1. In-Ga-Al compound InGa2Al (space group P4/mmm): DFT (r2SCAN) cell volume V 77.85 Å³, number of formula units Z 1
2. SrGe(PO4)2 (space group C2/c): DFT (r2SCAN) cell volume V (Z = 4) 589.0 Å³
3. O3-NaCoO2 (space group R-3m): WC cell volume V (hexagonal axes, 12 atoms) 112.4 Å³, volume per atom 9.367 Å³
4. cesium gold selenide (CsAu3Se2) (space group P-3m1): DFT-PBEsol cell volume V (Z = 1) 177.8 Å³